Computed values

At the r2SCAN, by a search for non-collinear orders level, Na3LaOs2Si2O12 [Pn-3] shows a M_tot (noncollinear) of 0.00 μB per formula unit.